compound; space group; system; theory; static permittivity, as AMSET was given it; polar phonon's effective energy [meV]
rhombohedral Cu₃TaTe₃Se; R3m; temperature: 600, bands: hse06, carriers: electrons, doping: 19; phonons at Γ and the response to a field (r²SCAN); 8.3; 20
orthorhombic Cu₂SO₄; Fddd; temperature: 600, bands: hse06, carriers: holes, doping: 19; phonons at Γ and the response to a field (r²SCAN+U); 8.5; 31
AlSiCN; Pmn21; temperature: 900, bands: hse06, carriers: holes, doping: 19; phonons at Γ and the response to a field (r²SCAN+rVV10); 9.4; 115